First-principles data

[LDA] TaOS (Pmn21, no. 31): unit-cell volume (6 atoms) = 89.60 Å³, volume per atom = 14.93 Å³
[r²SCAN] Co-Pt compound Co4Pt3 (I4/mmm, no. 139): volume of the unit cell (Z = 2) = 180.3 Å³
[r²SCAN] ScNbO4 (scandium niobium oxide) (I41/a, no. 88): volume of the unit cell = 262.3 Å³, number of atoms in the cell = 24
[r²SCAN] MgAg2In (P63/mmc): conventional cell volume (Z = 2) = 160.8 Å³
[r2SCAN+rVV10] simmonsite AlLiNa2F6: volume of the unit cell = 203.6 Å³, number of formula units Z = 2
[PET-MAD-S 1.6 (machine-learned potential)] IrSiS (P21/c, no. 14): unit cell volume (12 atoms) = 191.4 Å³, volume per atom = 15.95 Å³
[SevenNet-0 (machine-learned potential)] MgMn3AuSn (R3m) (remark: not the ground state; doubtful: it relaxed to a cell whose proportions differ from the given one's by over 8%): cell volume V (hexagonal axes, Z = 3) = 320.4 Å³, volume per atom = 17.80 Å³
[PBEsol] GaIn3Sb2P2 (Amm2, no. 38): conventional cell volume = 453.4 Å³, number of formula units Z = 2, volume per atom = 28.34 Å³
[PBEsol] Cu3AsS4 (Pm, no. 6): volume of the unit cell (8 atoms) = 144.6 Å³
[CHGNet 0.3.0 (machine-learned potential)] Zn2SSe (P3m1): unit cell volume = 175.5 Å³, number of formula units Z = 2
[r2SCAN+rVV10] Ba4PdPtCl2 (barium palladium platinum chloride) (P2/m, no. 10): unit cell volume (Z = 1) = 270.5 Å³, volume per atom = 33.81 Å³
[r²SCAN] Sr5Al5Ge (strontium aluminum germanide) (P-6m2, no. 187): unit cell volume (Z = 1) = 308.4 Å³
[SCAN] zinc-blende HgSe (F-43m, no. 216): unit-cell volume = 233.0 Å³, number of formula units Z = 4
[rVV10] PtTeSeS3 (P1, no. 1): unit cell volume = 139.1 Å³, number of formula units Z = 1, volume per atom = 23.18 Å³
[CHGNet 0.3.0 (machine-learned potential)] Sr2CrN3 (strontium chromium nitride) (P-1, no. 2): cell volume (12 atoms) = 192.1 Å³
[r²SCAN] FeCo4Ni7 (P-1): volume of the conventional unit cell (Z = 1) = 128.4 Å³
[rev-vdW-DF2] LuBr3 (lutetium bromide) (P63/m, no. 176): cell volume (Z = 2) = 252.7 Å³
[r²SCAN] Hf2SnSiO8 (P2/m, no. 10): volume of the unit cell (12 atoms) = 135.0 Å³
[r²SCAN] Nb-Mo compound NbMo3 (Fm-3m, no. 225): unit cell volume (16 atoms) = 257.9 Å³
[r2SCAN+rVV10] MnThO (manganese thorium oxide) (P4/nmm, no. 129): unit cell volume = 121.4 Å³, number of atoms in the cell = 6
[r2SCAN+U+rVV10] Cs4CaMn3Cl12 (Im-3m): volume of the unit cell = 1098 Å³, number of formula units Z = 2, volume per atom = 27.45 Å³
[r2SCAN+rVV10] YTe2Se (Cmcm, no. 63): cell volume = 445.4 Å³, number of atoms in the cell = 16
[WC] KYS2 (potassium yttrium sulfide) (R-3m, no. 166): cell volume (hexagonal axes, 12 atoms) = 301.9 Å³
[r²SCAN] MgBeGe2As4 (I-42m, no. 121): unit cell volume (Z = 2) = 353.0 Å³
[r²SCAN] In2Rb2Se3S (Pm, no. 6): volume of the conventional unit cell = 224.5 Å³, number of formula units Z = 1, volume per atom = 28.06 Å³
[MS2] GaBr3 (gallium bromide) (P21/c, no. 14): conventional cell volume (16 atoms) = 586.6 Å³
[MACE-MPA-0 (machine-learned potential)] LaAgSb2 (lanthanum silver antimonide) (P4/nmm, no. 129): cell volume = 217.0 Å³, number of atoms in the cell = 8
[HSE06] BAl2P2As (P3m1): conventional cell volume = 218.3 Å³, number of atoms in the cell = 12
[PBEsol] ordered Hf0.5Zr0.5O2 (P-4m2, no. 115): unit cell volume = 65.84 Å³, number of atoms in the cell = 6
[PET-MAD-S 1.6 (machine-learned potential)] Ta2Ga3 (P-1): volume of the conventional unit cell = 81.45 Å³, number of atoms in the cell = 5
[PBEsol] Pt-Pd-Cu-Sn compound PtPdCuSn (I-4m2, no. 119): volume of the conventional unit cell (8 atoms) = 121.2 Å³
[LDA] MgV2Te4 (magnesium vanadium telluride) (C2/m, no. 12): volume of the conventional unit cell = 342.9 Å³, number of formula units Z = 2